| crystal | space group | functional | result |
|---|---|---|---|
| trigonal Al2TeSe | #164 | HSE06+D3 | cell volume 214.4 Å³; number of formula units Z 2 |
| rhombohedral AlGa2N3 | #146 | PET-OMat-S (machine-learned potential) | cell volume (hexagonal axes) 409.3 Å³; number of atoms in the cell 36; volume per atom 11.37 Å³ |